Simulation summary

crystal & symmetry & functional & result \\
\hline
Al5 Fe1 Ir4 & P4/mmm & r²SCAN & Fe 3d orbital occupancy per atom 7.2; band center ε_3d − E_F of occupied Fe states -1.22 eV; Ir 5d orbital occupancy per atom 8.2; band center ε_5d − E_F of occupied Ir states -3.76 eV; Al 3p orbital occupancy per atom 2.2; band center ε_3p − E_F of occupied Al states -4.99 eV \\
Co1 La4 Mn3 O12 & P-1 & r2SCAN+U & La 5d orbital occupancy per atom 1.1; band center ε_5d − E_F of occupied La states -4.40 eV; La 4f orbital occupancy per atom 0.2; band center ε_4f − E_F of occupied La states -3.46 eV; Co 3d orbital occupancy per atom 7.1; band center ε_3d − E_F of occupied Co states -3.89 eV \\